* orthorhombic BaCd4Al12Se9S12 (Cmm2, No. 35): r2SCAN+rVV10 conventional cell volume (76 atoms) 1819 Å³, volume per atom 23.93 Å³
* monoclinic Na3Mg2SbS6 (C2/m, No. 12): DFT-HSE06 conventional cell volume (24 atoms) 481.7 Å³
* cubic MgSnF6 (Fm-3m, No. 225): DFT-PBEsol conventional cell volume (32 atoms) 495.2 Å³
* orthorhombic Fe3IrCd (Pmma, No. 51): DFT-r2SCAN conventional cell volume 283.2 Å³, number of atoms in the cell 20
* β-CsCoO2: DFT-r2SCAN conventional cell volume 605.8 Å³, number of formula units Z 8, volume per atom 18.93 Å³
* monoclinic ordered InP0.25As0.5Sb0.25 (Cm, No. 8): DFT-PBEsol conventional cell volume (16 atoms) 463.1 Å³, volume per atom 28.94 Å³
* Na2CoAlO4 (Pc): DFT-r2SCAN conventional cell volume 205.3 Å³, number of atoms in the cell 16
* BiP9 (P21): DFT-HSE06 conventional cell volume 553.2 Å³, number of atoms in the cell 20
* MgHg2STe2 (P1): DFT-HSE06 conventional cell volume 187.3 Å³, number of formula units Z 1
* trigonal Al2B (P-3m1, No. 164): DFT-HSE06 conventional cell volume (Z = 2) 76.31 Å³, volume per atom 12.72 Å³
* orthorhombic EuBrCl (Pnma, No. 62): r2SCAN+rVV10 conventional cell volume 314.4 Å³, number of formula units Z 4, volume per atom 26.20 Å³
* cubic NbAg7 (Fm-3m, No. 225): WC conventional cell volume 542.7 Å³, number of formula units Z 4, volume per atom 16.96 Å³
* orthorhombic ZnHg3Te4 (Amm2, No. 38): vdW-DF conventional cell volume 605.0 Å³, number of formula units Z 2
* rhombohedral As2SSe2 (R-3m, No. 166): r2SCAN+D3(BJ) conventional cell volume (hexagonal axes, 15 atoms) 330.2 Å³
* cubic CuTi6NbN8 (Fm-3m, No. 225): DFT-r2SCAN conventional cell volume 621.4 Å³, number of atoms in the cell 64
* orthorhombic AcTaO4 (Cmc21, No. 36): DFT-r2SCAN conventional cell volume 341.8 Å³, number of formula units Z 4